Computed values

With r2SCAN, we obtain for the (110) Zr3CdO surface (Pm-3m) a work function Φ of 3.52 eV.
Calculations on the (111) spinel CdRh2O4 surface (top layer half a plane of Rh, then Cd) with r2SCAN yield a work function Φ of 3.58 eV.
Calculations on the (112) Ba2Pd3AgIn4 surface (P-4m2) (top layer PdIn, then Ba2PdAgIn2) with r2SCAN yield a work function Φ of 3.37 eV.
With r2SCAN, we obtain for the (20-1) BaSrAuO3 surface (C2/m) (top layer half a plane of Ba, then SrAuO) a work function Φ of 2.95 eV.
Calculations on the (0001) Cu4Ti7S16 surface (R3m) (top layer Cu, then Cu, 4 S, 3 Ti, 4 S and Ti) with r2SCAN yield a work function Φ of 4.26 eV.
With r2SCAN, we obtain for the (221) Hf2TcGa2 surface (P4/mbm) a work function Φ of 4.26 eV.
With r2SCAN, we obtain for the (10-10) ScMgPd2Ga2 surface (P-3m1) (top layer PdGa, then PdGa) a work function Φ of 4.33 eV.
With r2SCAN, we obtain for the (10-10) NiSn surface (P63/mmc) (no spin) a work function Φ of 4.37 eV.
Calculations on the (001) NdZrSb surface (I4/mmm) with r2SCAN yield a work function Φ of 2.34 eV.
With r2SCAN, we obtain for the (001) surface of Gd2CoAl4Sn2 (I4/mmm) a work function Φ of 3.18 eV.
With r2SCAN, we obtain for the (10-10) MAX-phase Mo2GaC surface (top layer Ga (out of Mo2Ga), then 2 Mo (out of Mo2Ga) and 2 C) a work function Φ of 4.20 eV.
Calculations on the (010) Sc2IrCoGa4 surface (Amm2) (8.1 Å film) with HISS yield a work function Φ of 4.49 eV.
Calculations on the (110) surface of Ti6Rh7Al16 (Fm-3m) (ending in Ti2Rh3Al8 over Ti2Al2) with r2SCAN yield a work function Φ of 4.53 eV.
With r2SCAN, we obtain for the (321) Zr4MoGe3 surface (I4/mcm) a work function Φ of 3.87 eV.
With r2SCAN, we obtain for the (001) Ta2VC2 surface (C2/m) (top layer V, then TaC) a work function Φ of 3.28 eV.
With HSE06, we obtain for the (101) Hf2Ti4In2C surface (I4/mmm) (14.7 Å film) a work function Φ of 4.33 eV.
Calculations on the (11-20) AgAl6 surface (R-3m) (7.2 Å film) with LDA yield a work function Φ of 4.17 eV.
Calculations on the (110) CoPd2Al3 surface (P4/mmm) (4.1 Å film) with HSE06 (remark: doubtful) yield a work function Φ of 4.74 eV.
With r2SCAN, we obtain for the (221) Ta4NiAl surface (P4/nbm) (no spin) a work function Φ of 4.14 eV.
With rev-vdW-DF2, we obtain for the (11-20) Hf2CSb surface (R-3m) (10.1 Å film) a work function Φ of 4.34 eV.
With r2SCAN, we obtain for the (211) A-site-ordered perovskite PrCu3Ru4O12 surface (top layer O, then PrRu (out of PrCuRu2), O, O and O) a work function Φ of 4.31 eV.
With r2SCAN, we obtain for the (100) CoPtCu2 surface (I-4m2) (5.5 Å film) a work function Φ of 4.82 eV.
Calculations on a (001)-oriented slab of Ru2Co3 (about 13 Å thick ({110} on the underlying cubic axes)) with PBEsol+SOC yield a work function Φ of 4.62 eV.
With r2SCAN, we obtain for the (110) surface of TiMo2Al (F-43m) (11.0 Å film) a work function Φ of 4.53 eV.